Calculated properties

compound	space group	functional	result
Ba3 Ge16 Ni4	I4/mmm	GGA-PBE	unit cell volume 934.3 Å³; number of atoms in the cell 46
C8H18As2O4	C2/m	rVV10	unit cell volume (Z = 2) 671.4 Å³